Q: What does r2SCAN meta-GGA give for RbAu2In2 in C2/m, #12?
A: The interband ε2 (0.5 eV) is 37, the interband ε2 (0.75 eV) is 39, the interband ε2 (1 eV) is 42, the interband ε2 (1.25 eV) is 25, the interband ε2 (1.5 eV) is 20 and the interband ε2 (2 eV) is 10.

Q: What does r2SCAN meta-GGA give for Ba2AuAg3Pb4 in P-4m2?
A: The density of states within about 0.2 eV of the Fermi level is 0.498 states/eV per atom.

Q: What does r2SCAN+rVV10 give for Bi6SiTe10 in R-3m, #166?
A: The formation energy is -0.20 eV per atom.

Task: estimate the r2SCAN meta-GGA result for a C_O center in amorphous zirconium-silicon-oxygen (16.7 at.% Zr, 16.7 at.% Si and 66.7 at.% O) (averaged over sites) (remark: the same calculation in HSE06 failed its lab check; a learned potential made the glass).
Answer: transition level above valence band (+2/+1) 2.14 eV, transition level above valence band (+1/0) 2.49 eV, transition level above valence band (0/-1) 2.92 eV, transition level above valence band (-1/-2) 3.06 eV, transition level above valence band (+2/0) 2.32 eV and transition level above valence band (+1/-1) 2.71 eV

Q: What does r2SCAN meta-GGA give for HfNb3 in Cmcm, #63?
A: The width of hyperbolic range is 0.00 eV and the mean interband ε2 from 800 to 2500 nm is 59.

Task: estimate the r2SCAN+rVV10 result for amorphous Si66Al34 oxide (remark: a learned potential made the glass).
Answer: mean Born charge (Al) 2.66 e, mean Born charge (O) -1.64 e and mean Born charge (Si) 3.17 e

Q: What does r2SCAN meta-GGA give for BiAl(BO3)2 in R-3c, #167?
A: The calculated gap's slope with the logarithm of the volume is -5.22 eV, the gap's slope with pressure is 31.5 meV per GPa and the calculated least direct gap's slope with the logarithm of the volume is -5.25 eV.

Task: estimate the r2SCAN+rVV10 result for Ca4S3Cl2 in C2/m, #12.
Answer: mean Bader charge (Ca) 1.53 e, mean Bader charge (S) -1.49 e and mean Bader charge (Cl) -0.83 e

Q: What does HSE06 hybrid DFT give for an Al_Ge center in Sr2GeO4 (strontium orthogermanate) in Fddd, #70?
A: The transition level above valence band (+1/0) is 0.79 eV, the transition level below conduction band (+1/0) is 4.44 eV, the transition level above valence band (0/-1) is 1.41 eV and the transition level below conduction band (0/-1) is 3.83 eV.

Task: estimate the r2SCAN+SOC result for LaTe2 (lanthanum ditelluride) in P4/nmm, #129 (remark: The undoped crystal's own electrons and holes change the coefficient by 10 μV/K or more up to 10²⁰ per cm³ at 300 K, up to 10²¹ at 600 K and up to 10²¹ at 900 K, and the second set's often at heavier doping and lower temperature too. Those values hang on the overlap, and on giving electrons and holes the same relaxation time. r2SCAN can close a real gap).
Answer: undoped Seebeck coefficient with scattering by density of states (600 K) 12 μV/K and undoped Seebeck coefficient with scattering by density of states (900 K) 15 μV/K

Task: estimate the the study of doping limits (r2SCAN, against HSE06's band edges) result for Cu2Nb8O21 in C2/m.
Answer: n-type doping limit below the conduction-band bottom 1.697 eV

Task: estimate the r2SCAN meta-GGA result for Fe2Ni3Pd3 in Pmmm, #47.
Answer: elastic constant (C11) 265 GPa, elastic constant (C12) 160 GPa, elastic constant (C13) 159 GPa, elastic constant (C22) 272 GPa, elastic constant (C23) 155 GPa and elastic constant (C33) 264 GPa

Q: What does HSE06 hybrid DFT give for Ca2MgBi2 in Cmc21, #36?
A: The calculated band gap is 0.73 eV.

Task: estimate the r2SCAN meta-GGA result for FrLiLa2O4 in Cmcm, #63.
Answer: energy above hull 0.0 meV/atom, density 6.57 g/cm³ and formation energy with spin-orbit coupling -2.898 eV/atom

Task: estimate the r2SCAN+rVV10 result for C15H11I2MnN3 in C2/c, #15.
Answer: sizes of spin moments (with spin-orbit coupling, Mn) 4.08 μB

Q: What does r2SCAN+rVV10 give for β-gold monoselenide in C2/m, #12?
A: The percent change of axes for 1 percent of volume (a) is 0.87, the percent change of axes for 1 percent of volume (b) is 0.01 and the percent change of axes for 1 percent of volume (c) is -0.01.